3C-SiC | PET-OMAD-S (machine-learned potential) | volume of the unit cell: 82.77 Å³ | number of formula units Z: 4 | volume per atom: 10.35 Å³
InGaTe$_3$ (C2/m, #12) | DFT-PBEsol | unit cell volume (20 atoms): 610.9 Å³ | volume per atom: 30.54 Å³
CdGaPTe (R3m, #160) | DFT-r2SCAN | unit-cell volume (hexagonal axes): 321.3 Å³ | number of formula units Z: 3
Mg$_2$Au$_6$Al (P4$_2$/mnm, #136) | DFT-r2SCAN | unit cell volume: 305.6 Å³ | number of formula units Z: 2
GeAs$_2$Te$_4$ (R-3m, #166) | DFT (LDA) | volume of the conventional unit cell (hexagonal axes): 552.5 Å³ | number of atoms in the cell: 21
MgNi$_4$Ag$_4$ (I4/mmm, #139) | DFT-r2SCAN | cell volume V (18 atoms): 255.6 Å³
Ge$_7$Si$_9$ (P1, #1) | DFT-r2SCAN | unit cell volume (32 atoms): 678.4 Å³
L21 CuNi$_2$Sn | DFT-PBEsol | conventional cell volume (Z = 4): 205.2 Å³
Zr5In (Cmmm) | DFT-PBEsol | cell volume (12 atoms): 262.3 Å³ | volume per atom: 21.86 Å³
Na$_2$Sc$_2$SeTe$_3$ (C2, #5) | DFT-PBEsol | conventional cell volume: 527.5 Å³ | number of formula units Z: 2
Ag$_2$Al$_2$S$_3$Te (C2, #5) | DFT-HSE06 | volume of the conventional unit cell: 375.6 Å³ | number of atoms in the cell: 16
RbNaO$_6$ (C2/m, #12) | DFT-PBEsol | conventional cell volume: 241.6 Å³ | number of formula units Z: 2